{"formula": "ThCu4Al8", "sg": "I4/mmm", "case": "(100) surface", "xc": "r2SCAN meta-GGA", "remark": "on the ThAl4 side of (100), next to Al and Th", "barrier to splitting adsorbed H2 in r2SCAN [eV]": 0.68, "barrier to splitting gaseous H2 in r2SCAN [eV]": 0.503, "energy of H2's fragments side by side in r2SCAN [eV]": -0.07, "transition-state energy for splitting H2 in r2SCAN [eV]": 0.50}
{"formula": "Y3BBr3", "sg": "I4132", "case": "(100) face", "xc": "r2SCAN meta-GGA", "remark": "on (100), next to Y", "barrier to splitting adsorbed H2 in r2SCAN [eV]": 0.16, "transition-state energy for splitting H2 in r2SCAN [eV]": -0.07}